DFT-HSE06 run on Mg2UTeO8 (#65) finished: theoretical band gap = 3.27 eV
TM run on WRu5 (#189), (10-10) slab, 16.3 Å film finished: theoretical band gap = 0.00 eV
DD-r2SCANH with spin-orbit coupling run on Ag2W2O7 (P-1) finished: theoretical band gap = 3.42 eV
HSEsol run on Sc2BiSbTe6 (#8), 2D slab, 1 layer finished: theoretical band gap = 1.28 eV
DFT-HSE06 run on Ba2Ni(BO3)2 (#166) finished: theoretical band gap = 5.17 eV
PBEsol+D3(BJ) run on SrH2S2, 2D slab, two layers, turned 180°, H over S finished: theoretical band gap = 3.79 eV
DFT-r2SCAN run on MnRu5 (#38) finished: theoretical band gap = 0.00 eV
DFT-HSE06 run on HgSnZn2Te4 (#12) finished: theoretical band gap = 0.00 eV
DFT-r2SCAN run on SrW5Ge3 (P-3m1) finished: theoretical band gap = 0.00 eV
r2SCAN+U run on Tl2SrFe3F12 (C2/m) finished: theoretical band gap = 0.56 eV
HISS run on Mn5Ir (P-62m), (10-10) surface, 15.1 Å film finished: theoretical band gap = 0.00 eV
DFT-HSE06 run on Tl2TcBr6 (#225) finished: theoretical band gap = 2.44 eV
DFT-r2SCAN run on KLuSe2 (#166) finished: theoretical band gap = 2.38 eV
GW (G0W0@r2SCAN) run on CaSeO3 (calcium selenite) (#14) finished: theoretical band gap = 7.07 eV
DFT-r2SCAN run on LaGdAu2Ge2 (#156) finished: theoretical band gap = 0.00 eV
DFT-r2SCAN run on InAl2As3 (I-4m2) finished: theoretical band gap = 1.58 eV